DFT results

Ni<sub>3</sub>PdAg (No. 15)
functional: HSE06
remark: doubtful: the cell isn't fully relaxed
unit cell volume (20 atoms): 278.3 Å³

TaSiC2 (P63mc)
functional: PBE
unit cell volume: 99.46 Å³
number of formula units Z: 2

BaCuSn (No. 129)
functional: LDA
unit cell volume (6 atoms): 158.4 Å³

Li<sub>2</sub>CdSiSe<sub>3</sub>Te (No. 8)
functional: r2SCAN
unit cell volume: 406.9 Å³
number of atoms in the cell: 16

Zn<sub>5</sub>SbTe<sub>3</sub>Br (No. 1)
functional: r²SCAN+rVV10
unit cell volume (10 atoms): 280.9 Å³

Mn<sub>4</sub>Ta<sub>2</sub>O<sub>9</sub> (No. 165)
functional: PBE+U
unit cell volume: 364.2 Å³
number of formula units Z: 2

Ga<sub>3</sub>AlPSb<sub>3</sub> (No. 160)
functional: mBEEF
unit cell volume (hexagonal axes): 643.1 Å³
number of formula units Z: 3
volume per atom: 26.80 Å³

UMo<sub>6</sub>S<sub>8</sub> (No. 148)
functional: r2SCAN
unit cell volume (hexagonal axes): 823.9 Å³
number of formula units Z: 3

ScZrSnN (No. 164)
functional: HSE12+SOC
unit cell volume (8 atoms): 135.0 Å³

MgAu<sub>2</sub>SnSe<sub>4</sub> (No. 82)
functional: PBEsol
unit cell volume (16 atoms): 425.7 Å³
volume per atom: 26.61 Å³

HfPd (No. 11)
functional: vdW-DF2
unit cell volume: 80.11 Å³
number of atoms in the cell: 4

PdAgCu<sub>2</sub> (No. 123)
functional: SevenNet-0 (machine-learned potential)
unit cell volume (4 atoms): 57.01 Å³
volume per atom: 14.25 Å³

YBiTe<sub>3</sub> (No. 70)
functional: HSE06
unit cell volume: 2925 Å³
number of formula units Z: 16
volume per atom: 36.56 Å³

BaLaZn2Sn2 (P-3m1)
functional: PBEsol
unit cell volume (Z = 1): 167.1 Å³

GaAlN<sub>2</sub> (No. 156)
functional: PBE
unit cell volume: 89.61 Å³
number of atoms in the cell: 8

La<sub>8</sub>RuRhPt<sub>2</sub> (No. 10)
functional: r2SCAN
unit cell volume (Z = 1): 394.0 Å³

CsRbTlSb (Imm2)
functional: HSE06
unit cell volume: 357.5 Å³
number of atoms in the cell: 8

LiMgBi (No. 166)
functional: PET-OMat-S (machine-learned potential)
unit cell volume (hexagonal axes): 479.2 Å³
number of formula units Z: 6
volume per atom: 26.62 Å³

Sr<sub>2</sub>YScAg<sub>4</sub>Zn<sub>2</sub> (No. 21)
functional: LDA
unit cell volume: 445.8 Å³
number of atoms in the cell: 20

Mg-Sn-Bi compound MgSnBi2 (Pmmn)
functional: PBEsol
unit cell volume: 226.6 Å³
number of atoms in the cell: 8

GdYSi<sub>4</sub> (No. 119)
functional: PBEsol
unit cell volume (Z = 2): 225.2 Å³

Sc<sub>3</sub>InGa<sub>4</sub>O<sub>12</sub> (No. 12)
functional: MACE-MPA-0 (machine-learned potential)
unit cell volume (40 atoms): 460.9 Å³

tetragonal Nb<sub>5</sub>Ge<sub>3</sub>
functional: MS2
unit cell volume: 524.5 Å³
number of atoms in the cell: 32

PaHf (P4/mmm)
functional: r2SCAN
unit cell volume: 47.72 Å³
number of formula units Z: 1